{"compound": "La2RhGa2", "space_group": "C2/m", "method": "r2SCAN", "real part of the dielectric function at 633 nm": -0.60, "imaginary dielectric function ε2(633 nm)": 21}
{"compound": "MgHgZn2Se4", "space_group": "I-42m", "method": "r²SCAN+rVV10 and r²SCAN", "maximum longitudinal piezoelectric coefficient e33* [C/m²]": 0.24, "maximum d33 over all directions [pC/N]": 4.2, "largest shear piezoelectric modulus d [pC/N]": 8.7, "abs(dh) [pC/N]": 0.0, "longitudinal g_max [mV m/N]": 43.4, "max. thickness-mode k² [%]": 0.6}
{"compound": "CaF2", "space_group": "Fm-3m", "system": "La_{Ca}–H_{i} complex", "method": "r2SCAN", "complex binding energy (isolated defects minus complex) for La_{Ca}^+ + H_{i}^- ⇌ (La_{Ca}–H_{i})^0 [eV]": 1.02}
{"compound": "CsKPb2Cl6", "space_group": "R3", "method": "r²SCAN+rVV10", "EFG Vzz (Cs) [×10²¹ V/m²]": 4.97, "ηQ(Cs)": 0.00, "magnitude of e²qQ/h at the Cs site [MHz]": 0.412, "highest zero-field quadrupole resonance frequency of the Cs nuclei [MHz]": 0.088, "EFG Vzz (K) [×10²¹ V/m²]": 0.84, "ηQ(K)": 0.00}
{"compound": "Nb4CrRu3", "space_group": "P4/mmm", "method": "r2SCAN", "cell volume per atom [Å^3/atom]": 15.5}
{"compound": "CsSr2Cr2F11", "space_group": "I4/mmm", "method": "HSE06", "theoretical bandgap energy [eV]": 5.95}
{"compound": "TiV2Fe3", "space_group": "P4/mmm", "method": "r2SCAN", "single-crystal elastic constant C11 [GPa]": 235, "single-crystal elastic constant C12 [GPa]": 55.8, "single-crystal elastic constant C13 [GPa]": 58.7, "single-crystal elastic constant C33 [GPa]": 228, "single-crystal elastic constant C44 [GPa]": 86.5, "single-crystal elastic constant C66 [GPa]": 84.6}
{"compound": "Y3PtAu2", "space_group": "P4/mmm", "method": "r2SCAN", "ħω_p [eV]": 5.50, "root-mean-square Fermi velocity [×10⁵ m/s]": 6.42, "ρλ [×10⁻¹⁶ Ω m²]": 11.3, "lowest plasma frequency ωp [eV]": 4.98, "maximum plasma energy ħω_p [eV]": 5.74, "ρλ along the most favorable axis [×10⁻¹⁶ Ω m²]": 10.3}
{"compound": "Ba17SrCr12S36", "space_group": "C2", "method": "HSE06", "remark": "the magnetic order is undecided", "net magnetic moment μ [μ_B/atom]": 0.00}
{"compound": "Ca2IrGa3", "space_group": "P63/mmc", "method": "r2SCAN", "EFG Vzz (Ca) [×10²¹ V/m²]": 2.52, "ηQ(Ca)": 0.00, "magnitude of e²qQ/h at the Ca site [MHz]": 2.49, "highest zero-field quadrupole resonance frequency of the Ca nuclei [MHz]": 0.533, "EFG Vzz (Ga) [×10²¹ V/m²]": -9.24, "ηQ(Ga)": 0.16}
{"compound": "Si2H2S3", "space_group": "Pnma", "method": "HSE06+D3", "theoretical smallest direct gap [eV]": 4.72, "density ρ [g/cm3]": 1.99, "energy relative to competing phases [meV atom⁻¹]": 36}
{"compound": "LaMg2Ni9", "space_group": "R-3m", "system": "(10-14) face", "method": "r2SCAN", "work function [eV]": 3.90}
{"compound": "ZrNb2Mn3", "space_group": "I4/mmm", "method": "MACE-MPA-0 (machine-learned potential)", "bulk modulus B [GPa]": 189}
{"compound": "Ti4NiRu3", "space_group": "Pmmm", "method": "r2SCAN", "modulus of rigidity (G) [GPa]": 97.3, "Young's modulus (Y) [GPa]": 253, "lateral contraction ratio ν": 0.30, "density ρ [g/cm3]": 8.08, "bulk modulus −V(∂P/∂V) [GPa]": 210, "universal anisotropy index A^U": 0.06}
{"compound": "Pt7CuGe2", "space_group": "I4/mmm", "method": "r2SCAN", "resistivity–mean free path product along the worst axis [×10⁻¹⁶ Ω m²]": 12.9}
{"compound": "CsHgTe2", "space_group": "Cccm", "method": "r²SCAN+rVV10", "ħω_p [eV]": 1.97, "root-mean-square Fermi velocity [×10⁵ m/s]": 4.67, "ρλ [×10⁻¹⁶ Ω m²]": 60.8, "lowest plasma frequency ωp [eV]": 1.31, "maximum plasma energy ħω_p [eV]": 2.55, "ρλ along the most favorable axis [×10⁻¹⁶ Ω m²]": 40.7}
{"compound": "ScTi", "space_group": "P-6m2", "method": "r²SCAN+rVV10", "highest magnetic moment on any atom [Bohr magnetons]": 0.82, "net magnetization [T]": 0.00, "magnitude of the spin polarisation P at the Fermi energy [%]": 0.00, "energy by which FM order is favored over the best competing order [meV per magnetic atom]": -19}
{"compound": "CuZnP2O7", "space_group": "P-1", "method": "r²SCAN+U", "hull distance [meV atom⁻¹]": 0.0, "density ρ [g/cm3]": 4.23}
{"compound": "ZnCr2VO6", "space_group": "P1", "method": "r²SCAN+U", "remark": "without LO-TO splitting", "highest-frequency Γ mode without LO–TO splitting [cm-1]": 680}
{"compound": "ZrPd7Sn2", "space_group": "I4/mmm", "method": "r2SCAN", "400–700 nm absorption cross section per volume of a sphere in water in the small-particle limit [μm²/μm³]": 13, "700–1350 nm absorption cross section per volume of a sphere in water in the small-particle limit [μm²/μm³]": 4.0}
{"compound": "Rb3Ce2AcSe6", "space_group": "C2/m", "method": "r²SCAN+rVV10", "average Bader volume per Rb atom [Å³]": 29.2, "average Bader volume per Ce atom [Å³]": 21.8, "average Bader volume per Ac atom [Å³]": 26.0, "average Bader volume per Se atom [Å³]": 41.6}
{"compound": "Cs2KMoCl6", "space_group": "Fm-3m", "method": "HSE06", "theoretical bandgap energy [eV]": 3.65}
{"compound": "Laves phase Ti2Ni3Si", "method": "r2SCAN", "remark": "metallic, and in good metals electrons carry most of the heat", "K/G": 1.82, "longitudinal wave velocity [km/s]": 7.14, "sound velocity vT (shear mode) [km/s]": 4.02, "mean sound velocity vm [km/s]": 4.47, "θD [K]": 576, "minimum lattice thermal conductivity κ_min [W m-1 K-1]": 1.6}
{"compound": "Tl2Mo2O7", "space_group": "P-1", "method": "r2SCAN", "cell volume per atom [Å^3/atom]": 17.0}